Q: What does r2SCAN give for ZrIrGa4 [Cmcm]?
A: The mean atoms-in-molecules (AIM) basin volume for Zr is 15.6 Å3, the mean atoms-in-molecules (AIM) basin volume for Ir is 21.8 Å3 and the mean atoms-in-molecules (AIM) basin volume for Ga is 16.0 Å3.